Calculated properties

Bi₂Co₂O₇ in Fd3̄m; r2SCAN+U; N(E_F) with SOC: 0.13 per eV per atom
C₅H₁₁NO in Fdd2; r2SCAN+rVV10; electric field gradient (EFG) V_zz at oxygen nuclei: 15.3 ×10²¹ V/m²; oxygen electric field gradient (EFG) asymmetry parameter: 0.94; O quadrupolar coupling magnitude: 9.50 MHz; highest nuclear quadrupole resonance frequency of oxygen: 2.54 MHz; electric field gradient (EFG) V_zz at nitrogen nuclei: -8.81 ×10²¹ V/m²; nitrogen electric field gradient (EFG) asymmetry parameter: 0.31
K₂Sc₂Sb₂S in I4/mmm; r2SCAN+rVV10; scandium 3d density of states at the Fermi energy per eV per scandium atom: 0.14; antimony 5s density of states at the Fermi energy per eV per antimony atom: 0.006; antimony 5p density of states at the Fermi energy per eV per antimony atom: 0.41; sulfur 3p density of states at the Fermi energy per eV per sulfur atom: 0.056
Cs3Np3SnSe8 in R-3m; r2SCAN+rVV10; DOS-weighted average of E − E_F over occupied Sn 5s states: -6.24 eV; electron occupation of the 5p subshell per tin atom: 1.8; electron occupation of the 4p subshell per selenium atom: 4.7; DOS-weighted average of E − E_F over occupied Se 4p states: -2.61 eV
NiZrSnO₆ in P312; r2SCAN+U+rVV10; magnetic moment: 0.0 Bohr magnetons per atom
Mo3WS4Se4 in Pm; r2SCAN+D3(BJ); cell volume per atom: 19 Å³/atom
Th3CoPd2 in P21/m; r²SCAN; density: 11.43 g/cc; energy relative to competing phases: 10 meV/atom; atomisation energy per atom: 5.66 eV/atom; DOS at E_F: 0.69 per eV per atom
alpha-silicon nitride, Li incorporated on the Si sublattice, 6c site at fractional coordinates (0.08, 0.51, 0), growth optimized for forming this defect; r2SCAN with HSE06 band edges; energy of formation for net charge +3 with the electron chemical potential at the VBM: 6.57 eV; energy of formation for net charge +2 with the electron chemical potential at the VBM: 6.66 eV; energy of formation for net charge 0 with the electron chemical potential at the VBM: 7.01 eV; energy of formation for net charge -1 with the electron chemical potential at the VBM: 8.15 eV; energy of formation for net charge -2 with the electron chemical potential at the VBM: 10.49 eV; energy of formation for net charge -3 with the electron chemical potential at the VBM: 13.38 eV
Ag2HgSiS4 in Pmn21; r2SCAN+D3(BJ) (remark: doubtful: it includes the strain energy of another functional's geometry); E_form: -0.5 eV/atom
cadmium(II) oxide (CdO) in Fm3̄m, Bi incorporated on the Cd sublattice, on 1 of 16 sublattice sites; M11-L; density of states N(E) averaged over approximately E_F ± 0.4 eV: 0.051 states/eV per atom
Sc₄NIBr₄ in C2/m; r2SCAN+rVV10; electric field gradient (EFG) V_zz at nitrogen nuclei: -2.05 ×10²¹ V/m²; nitrogen electric field gradient (EFG) asymmetry parameter: 0.02; N quadrupolar coupling magnitude: 1.01 MHz; highest nuclear quadrupole resonance frequency of nitrogen: 0.764 MHz; electric field gradient (EFG) V_zz at iodine nuclei: 33.3 ×10²¹ V/m²; iodine electric field gradient (EFG) asymmetry parameter: 0.75
Ta₅Nb₆Pd (0 0 1) in Immm, 6.9 Å thin film; GGA-PBEsol; work function: 4.7 eV
Hf₅AuZn₄ in P4/mmm; r²SCAN; E_form: -0.3 eV/atom
LaRh₆Si₃Sb in P6̄m2; r²SCAN; g(E_F): 0.43 per eV per atom
Sb₃NF₆ in Pbcm; r2SCAN+rVV10; theoretical energy gap: 3.4 eV
monoclinic AlNbO4 in C2/m; r²SCAN; theoretical energy gap: 3.5 eV